Calculated properties

Crystal, Space group, Method, Remark, Result
Ge0.5Si0.11Te0.39 glass, -, r2SCAN+rVV10, a learned potential made the glass, phonon entropy at 300 K 4.83 k_B per atom; zero-point energy (ZPE) 27.7 meV per atom
Sc3Co2Cu, P4/mmm, r2SCAN, -, distance to the convex hull 0.0 meV per atom; cohesive energy Ec 4.54 eV atom⁻¹; density of states at the Fermi energy 0.55 per eV per atom; γ_band 7.74 mJ/(mol K²); ρ_calc 5.44 g/cm3
Ca8In2Bi, C2/m, r2SCAN, -, distance to the convex hull 59 meV per atom; cohesive energy Ec 2.64 eV atom⁻¹; density of states at the Fermi energy 0.55 per eV per atom; γ_band 14.2 mJ/(mol K²); ρ_calc 3.37 g/cm3; formation enthalpy with spin-orbit coupling -0.472 eV atom⁻¹
RhSi2O(PO4)3, P321, r2SCAN, -, heat capacity at constant volume (50 K) 38 J/(mol K); heat capacity at constant volume (100 K) 103 J/(mol K); heat capacity at constant volume (200 K) 213 J/(mol K); heat capacity at constant volume (298 K) 285 J/(mol K); heat capacity at constant volume (600 K) 395 J/(mol K); heat capacity at constant volume (1000 K) 441 J/(mol K)